Calculations on AgC4N3 [Ima2] with r2SCAN yield a low-frequency dielectric constant of 4.8.
Calculations on Li2N3Cl [C2/m] with r2SCAN yield a low-frequency dielectric constant of 12.7.
Calculations on Ga2ScN3 [Imm2] with r2SCAN yield a low-frequency dielectric constant of 11.1.
Calculations on ZnSiO3 [R-3c] with PBEsol yield a low-frequency dielectric constant of 28.6.